Zn2AsPO7 in Cm, No. 8 | r²SCAN | maximum electronic contribution to the Pockels coefficient 0.53 pm/V
Ag2BaSiSe2Te2 in Fmm2, No. 42, under uniaxial strain of +3% in the [001] direction | r²SCAN | cell volume per atom 30 Å³ per atom
Ca2AgBiS4 (calcium silver bismuth sulfide) in Fmm2, No. 42, Sr_{Ag}, at the chemical potential limit most favorable to the defect | r2SCAN with HSE06 band edges | formation energy ΔE_f with the Fermi level at the center of the bandgap 0.11 eV
Ca-La-Pt-Sn compound CaLaPt4Sn2 in P-6m2, No. 187 | r²SCAN (remark: metallic, and in good metals electrons carry most of the heat) | ratio of bulk to shear moduli (K/G) 2.49 | longitudinal speed of sound 3.54 km s⁻¹ | transverse sound velocity 1.81 km s⁻¹ | v_m 2.03 km s⁻¹ | θ_D 218 K | minimum lattice contribution to the thermal conductivity 0.52 W/m-K
Lu5ScAl6O18 (lutetium scandium aluminum oxide) in Pmc21, No. 26 | r²SCAN | G-modulus 128 GPa | modulus of elasticity 322 GPa
TiSnPtS6 (titanium tin platinum sulfide) in R3, No. 146, under 6 GPa pressure | r2SCAN+D3(BJ) | softest optical mode frequency at q = 0 (negative if unstable) -65.95 cm-1
CaBiRh2O6 in R3 | r²SCAN | 11 component of the elastic stiffness tensor in Voigt notation 291 GPa | 12 component of the elastic stiffness tensor in Voigt notation 167 GPa | 13 component of the elastic stiffness tensor in Voigt notation 114 GPa | 33 component of the elastic stiffness tensor in Voigt notation 146 GPa | 44 component of the elastic stiffness tensor in Voigt notation 85.7 GPa | 14 component of the elastic stiffness tensor in Voigt notation -22.0 GPa
Sr2GeAsN in P21/m, No. 11 | r²SCAN | root-mean-square displacement of Sr along one axis at 0 K 0.044 Å | root-mean-square displacement of Ge along one axis at 0 K 0.042 Å | root-mean-square displacement of As along one axis at 0 K 0.046 Å | root-mean-square displacement of N along one axis at 0 K 0.064 Å